Formula; Symmetry; System; Method; Remark; Photon energy at which absorption reaches 1 per μm [eV]
cesium tin antimonide (CsSnSb); P6_3mc; -; r2SCAN+rVV10 with independent particles and r2SCAN+rVV10's gap, where absorption reaches 1 per μm; by direct transitions alone, 0.28 eV above the indirect gap; 0.75
Sc2O2S; P6_3/mmc; gap: HSE06, wavelength: 589, thickness: 500; r2SCAN with independent particles and HSE06's gap, where absorption reaches 1 per μm; by direct transitions alone, 0.63 eV above the indirect gap; 3.81
Sb8O11; Imm2; -; r2SCAN with independent particles and HSE06's gap, where absorption reaches 1 per μm; by direct transitions alone, 0.13 eV above the indirect gap; 2.77
aluminum tungsten oxide (AlWO4); C2/m; -; r2SCAN+D4 with independent particles and r2SCAN+D4's gap, where absorption reaches 1 per μm; by direct transitions alone, 0.11 eV above the indirect gap; 1.53